DFT results

Calculations on Ni4Sn (space group R-3m) with PET-OMat-S (machine-learned potential) yield a volume of the conventional unit cell (hexagonal axes, Z = 3) of 201.6 Å³. Calculations on BCT-ZnO with PET-MAD-S 1.6 (machine-learned potential) yield a volume of the conventional unit cell of 98.45 Å³ and a number of formula units Z of 4. Calculations on NiCu3 (space group P4/mmm) with DFT (r2SCAN) yield a volume of the conventional unit cell of 44.52 Å³ and a number of formula units Z of 1. With DFT (PBE), we obtain for Lu2GaAlO6 (space group Cm) a volume of the conventional unit cell of 240.4 Å³, a number of formula units Z of 2 and a volume per atom of 12.02 Å³. Calculations on rock-salt LaS (space group Fm-3m) with r²SCAN+rVV10 yield a volume of the conventional unit cell of 201.8 Å³, a number of atoms in the cell of 8 and a volume per atom of 25.23 Å³. With DFT-LDA, we obtain for Sb2AlP2As (space group Cm) a volume of the conventional unit cell of 630.9 Å³, a number of atoms in the cell of 24 and a volume per atom of 26.29 Å³. With r²SCAN+U, we obtain for MgCrF6 (space group R-3) a volume of the conventional unit cell (hexagonal axes, Z = 3) of 288.0 Å³. Calculations on CaSn2Bi2 (space group R-3m) with PET-OMAD-S (machine-learned potential) yield a volume of the conventional unit cell (hexagonal axes) of 473.2 Å³ and a number of formula units Z of 3.